Calculated properties

| Crystal | Symmetry | System | Functional | Remark | Result |
|---|---|---|---|---|---|
| tungsten disulfide (0001) covered by tin disulfide (0001) | - | - | r2SCAN+rVV10 | - | W_sep 0.267 J m-2; shortest distance across the interface 3.45 Å; interface dipole (ID) 0.0287 eV |
| C2H8CdN4O8Re2S2 | #2 | - | r2SCAN+rVV10 | - | electron density-of-states effective mass 9.2 m_0; N_C (300 K) 6.9e+20 cm⁻³; spacing of the two lowest CBs 0.04 eV; effective mass (holes) 6.0 m_0; hole DOS effective mass 8.0 m_0; N_V (300 K) 5.7e+20 cm⁻³ |
| Pd3AuW2 | #25 | uniaxial strain ∥ [001]: +2.4% | r²SCAN | - | mean density of states in a window of roughly ±0.2 eV centred on E_F 0.514 states/eV per atom; E(ε) − E(0) 7.790 meV atom⁻¹; σ (uniaxial, tension positive) 6.573 GPa |
| a-Si-Al-B-O (cation ratio Si:Al:B = 58:32:10) | - | - | r2SCAN with HSE06's shift | a learned potential made the glass | calculated Tauc gap energy E_T 6.815 eV; n(633 nm) 1.512 |